DFT results

## trigonal Al$_{10}$TaW [P312]
SG4 results
unit cell volume: 186.5 Å³
number of formula units Z: 1

## Zr3TiSe2Te6 [P2/m]
rev-vdW-DF2 results
unit cell volume: 336.0 Å³
number of formula units Z: 1
volume per atom: 28.00 Å³

## BaNb2O6 [Pbam]
PBEsol results
unit cell volume (18 atoms): 246.9 Å³

## R-Nb$_{2}$O$_{5}$ [C2/m]
LDA results
unit cell volume: 190.4 Å³
number of atoms in the cell: 14
volume per atom: 13.60 Å³

## trigonal Ir$_{5}$NiSi$_{4}$ [P3m1]
r2SCAN results
unit cell volume: 137.9 Å³
number of atoms in the cell: 10

## rhombohedral Ba$_{3}$O$_{8}$V$_{2}$ [R-3m]
optB86b-vdW results
unit cell volume (hexagonal axes, Z = 3): 613.5 Å³
volume per atom: 15.73 Å³

## rhombohedral Be$_{9}$O$_{10}$Sr [R3]
r2SCAN results
unit cell volume (hexagonal axes, Z = 3): 517.2 Å³
volume per atom: 8.620 Å³

## tetragonal CaCu$_{4}$Mg$_{8}$ [I4/mmm]
r2SCAN results
unit cell volume: 487.8 Å³
number of formula units Z: 2
volume per atom: 18.76 Å³